DFT results

Ga2 Pd5 Y1 in Immm | r²SCAN | average volume of yttrium atoms by Bader partitioning 16.1 Å3 | average volume of palladium atoms by Bader partitioning 18.7 Å3 | average volume of gallium atoms by Bader partitioning 13.3 Å3
Co1 La1 O6 Te1 in P312 | r2SCAN+U | average volume of lanthanum atoms by Bader partitioning 19.1 Å3 | average volume of cobalt atoms by Bader partitioning 7.2 Å3 | average volume of tellurium atoms by Bader partitioning 8.5 Å3 | average volume of oxygen atoms by Bader partitioning 13.6 Å3